Computed values

crystal  symmetry  case  functional  non-dissociative H2O adsorption energy with the r2SCAN functional [eV]
Ti3AlC4  Pm-3m  (100)-oriented surface  r²SCAN  -0.70
Ti2BeSi2  C2/m  (001)-oriented surface  r²SCAN  -0.64